Simulation summary

r2SCAN gives ZrCuSiAs-type ZnLaAsO (space group P4/nmm) a conventional cell volume (Z = 2) of 152.3 Å³.
PBEsol predicts that YTaO4 (space group Cmc21) has a unit cell volume of 313.4 Å³ and a number of atoms in the cell of 24.
PBEsol gives orthorhombic HgTe (space group C222) a unit cell volume (Z = 6) of 367.8 Å³.
HSE06 gives hexagonal Zn3Ba2Si (space group P-6m2) a volume of the unit cell of 170.9 Å³, a number of formula units Z of 1 and a volume per atom of 28.48 Å³.
PET-OMAD-S (machine-learned potential) gives Ag2S (space group Cmcm) a unit-cell volume (12 atoms) of 226.8 Å³ and a volume per atom of 18.90 Å³.
PBEsol predicts that tetragonal CuCeSb2 (space group P4/nmm) has a unit cell volume (8 atoms) of 180.4 Å³.
PET-OMat-S (machine-learned potential) predicts that tetragonal Co5TiAs (space group P4/mmm) has a unit cell volume (Z = 1) of 86.15 Å³ and a volume per atom of 12.31 Å³.
LDA gives monoclinic InTlRb2Te2 (space group Pm) a volume of the conventional unit cell (Z = 2) of 460.8 Å³.
SCAN predicts that SnPb2SiO8 (space group Cmmm) has a unit cell volume of 285.5 Å³ and a number of formula units Z of 2.
r2SCAN gives cubic MnBa3O4 (space group Fm-3m) a cell volume V (64 atoms) of 1219 Å³.
PBE gives tetragonal RuZrSr3O7 (space group I4mm) a cell volume V of 345.7 Å³ and a number of atoms in the cell of 24.
PBEsol predicts that AlB2-type NbB2 has a cell volume (3 atoms) of 27.23 Å³ and a volume per atom of 9.077 Å³.
r2SCAN+rVV10 gives tetragonal In4ScY7N12 (space group I4/mmm) a cell volume V of 657.5 Å³ and a number of formula units Z of 2.
r2SCAN gives tetragonal Pt5Co (space group P4/mmm) a unit cell volume of 88.02 Å³ and a number of formula units Z of 1.
r2SCAN predicts that orthorhombic Al3CuSr (space group Fmm2) has a cell volume V of 404.7 Å³ and a number of formula units Z of 4.
PET-OMat-S+D3(BJ) (machine-learned potential) predicts that monoclinic Mg5PbS2Se4 (space group Cm) has a cell volume of 632.5 Å³ and a number of formula units Z of 2.